Calculated properties

C12H11IN2S (space group Cc) by r2SCAN+rVV10 → volume of the unit cell 1212 Å³, number of atoms in the cell 108
ZrMoCN (space group R3m) by r²SCAN → volume of the unit cell (hexagonal axes, 12 atoms) 136.1 Å³
MgZrRuAu (space group P4mm) by rSCAN → volume of the unit cell 70.15 Å³, number of formula units Z 1
LiNp2F8 (space group C2/m) by r2SCAN+U → volume of the unit cell 330.7 Å³, number of atoms in the cell 22
ZrNi2Al (space group Fm-3m) by HISS → volume of the unit cell 223.2 Å³, number of formula units Z 4
layered hexagonal MgMoN2 by GGA-PBEsol → volume of the unit cell (Z = 2) 76.44 Å³
Bi3InTa4O16 (space group P2) by r2SCANh → volume of the unit cell (Z = 1) 320.9 Å³
PbGe2Si5 (space group Cm) by vdW-DF3-opt2 → volume of the unit cell 367.5 Å³, number of formula units Z 2
VFe3B4 (space group Pmmn) by r²SCAN → volume of the unit cell 133.0 Å³, number of atoms in the cell 16
GeSi3C3Sn (space group Amm2) by HISS → volume of the unit cell 219.8 Å³, number of atoms in the cell 16, volume per atom 13.74 Å³
BiSbSe2Te (space group R3m) by MACE-MPA-0+D3(BJ) (machine-learned potential) → volume of the unit cell (hexagonal axes) 436.2 Å³, number of formula units Z 3
Ag3Al5 (space group Pmm2) by r²SCAN → volume of the unit cell 131.4 Å³, number of formula units Z 1
TiMoS2 (space group P-3m1) by GGA-PBE → volume of the unit cell (4 atoms) 58.48 Å³
Al2AsSb (space group Pmn2_1) by GGA-PBE → volume of the unit cell 213.7 Å³, number of atoms in the cell 8, volume per atom 26.71 Å³
SrSiNbVO8 (space group P3) by mBEEF → volume of the unit cell 170.3 Å³, number of atoms in the cell 12
Au5In4Ga (space group P1) by r²SCAN → volume of the unit cell 208.2 Å³, number of formula units Z 1
CaCd2As2 (space group P-3m1) by PET-OMAD-S (machine-learned potential) → volume of the unit cell 117.3 Å³, number of formula units Z 1
Nb3Fe (space group Pm-3n) by GGA-PBE → volume of the unit cell 131.3 Å³, number of atoms in the cell 8
manganese(II) orthosilicate (Mn2SiO4) (space group Fd-3m) by r²SCAN → volume of the unit cell 580.7 Å³, number of atoms in the cell 56, volume per atom 10.37 Å³
Na4LiI5 (space group Immm) by HSE → volume of the unit cell 654.4 Å³, number of formula units Z 2
NaPbLaSn(P2S6)2 (space group P1) by r²SCAN → volume of the unit cell 465.4 Å³, number of atoms in the cell 20
Sr3Ca3As4P2 (space group P-62m) by TM → volume of the unit cell (12 atoms) 328.3 Å³, volume per atom 27.36 Å³
Mg7ZnS8 (space group P3m1) by GGA-PBE → volume of the unit cell 362.9 Å³, number of formula units Z 1, volume per atom 22.68 Å³
CaLaRh4 (space group F-43m) by r²SCAN → volume of the unit cell (Z = 4) 437.5 Å³